First-principles data

Q: What does PET-OMat-S (machine-learned potential) give for Ir4Rh6NiPt3 in P1, No. 1?
A: The Hill shear modulus is 137.0 GPa, the Young's modulus E in the Hill approximation is 351.2 GPa, the maximum zone-centre phonon frequency ω_max of the modelled cell is 224.9 cm^-1, the formation energy referenced to the C2/m phases of Ir2Rh3Pt2 and Ir2Rh3Ni2 is 1.606 meV per atom, the polycrystalline Poisson's ratio ν (Hill average) is 0.281 and the v_L (polycrystal) is 5.172 km s⁻¹.

Q: What does GGA-PBEsol give for Cd4HgZnTe6 in P3m1, No. 156?
A: The Hill shear modulus is 14.95 GPa, the Young's modulus E in the Hill approximation is 40.18 GPa, the stiffness matrix element C11 is 63.01 GPa, the stiffness matrix element C12 is 34.54 GPa and the stiffness matrix element C13 is 28.37 GPa.